{"formula": "TiNbCo3Al3", "sg": "Pmm2", "xc": "GGA-PBEsol", "net moment per formula unit [μB]": 0.43}
{"formula": "YInSiO4", "sg": "Pnma", "xc": "r²SCAN", "magnetic moment per formula unit [μB]": 0.00}
{"formula": "Bi7PtSb24Se48", "sg": "P1", "xc": "r2SCAN+rVV10", "magnetic moment per formula unit [μB]": 0.00}
{"formula": "V2NbSe4Te2", "sg": "P-6m2", "xc": "mBEEF", "remark": "another spin order may be lower", "total spin moment [μB/formula unit]": 2.94}
{"formula": "SrFe2S4", "sg": "I4/m", "xc": "HSE03", "magnetic moment [μB/formula unit]": 0.00}
{"formula": "NaTiO(PO4)", "sg": "P21/c", "xc": "r2SCAN+rVV10", "total spin moment per formula unit [μB]": 0.00}
{"formula": "Tl4Al3Ge3O12Cl", "sg": "P-43n", "xc": "r²SCAN", "net moment per formula unit [μB]": 0.00}
{"formula": "MoReTe4", "sg": "P-6m2", "xc": "r²SCAN", "remark": "another spin order may be lower", "net magnetic moment [μB per formula unit]": 0.98}
{"formula": "Pr2OS2", "sg": "P21/c", "xc": "r2SCAN+rVV10", "remark": "4f moments left out", "magnetic moment per formula unit [μB]": 0.00}
{"formula": "Hf2RuPtAs2", "sg": "P-4m2", "xc": "GGA-PBE", "net moment per formula unit [μB]": 0.00}
{"formula": "Mn2SnO6", "sg": "P42/mnm", "xc": "r2SCAN+U", "total spin moment [μB per formula unit]": 0.00}
{"formula": "RbNbF6", "sg": "R3m", "xc": "GGA-PBE", "magnetic moment [μB/formula unit]": 0.00}
{"formula": "C11b Zr2Pd", "xc": "r²SCAN", "magnetic moment per formula unit [μB]": 0.00}
{"formula": "MgTi2Pt2", "sg": "Immm", "xc": "WC", "remark": "another spin order may be lower", "net magnetisation per formula unit [Bohr magnetons]": 0.86}
{"formula": "GaAlO3", "sg": "R32", "xc": "r²SCAN", "net moment [μB/formula unit]": 0.00}
{"formula": "SnVS2Se2", "sg": "P-6m2", "xc": "PBE+D3(BJ)", "remark": "another spin order may be lower", "total magnetic moment per formula unit [μB]": 0.85}
{"formula": "Si17N21", "sg": "C2/m", "xc": "r²SCAN", "magnetic moment [μB/formula unit]": 0.00}
{"formula": "Cs4MnSeCl4", "sg": "P-4m2", "xc": "r2SCAN+rVV10", "net magnetic moment [μB per formula unit]": 0.00}
{"formula": "MnFeP2", "sg": "Pmn21", "xc": "r²SCAN", "remark": "the magnetic order is undecided", "magnetic moment per formula unit [μB]": 1.05}
{"formula": "Ag2PbI4", "sg": "I422", "xc": "r²SCAN", "magnetic moment per formula unit [μB]": 0.00}
{"formula": "HfTi2N", "sg": "P63/mmc", "xc": "r²SCAN", "net magnetisation per formula unit [Bohr magnetons]": 0.00}
{"formula": "Hf(CN2)2", "sg": "P2/m", "xc": "r2SCAN+rVV10", "net magnetic moment [μB per formula unit]": 0.00}
{"formula": "Ag3InSb2S6", "sg": "R3", "xc": "r2SCAN+rVV10", "magnetic moment [μB/formula unit]": 0.00}
{"formula": "AgGaSe2", "sg": "P3221", "xc": "r2SCAN+rVV10", "magnetic moment [μB per formula unit]": 0.00}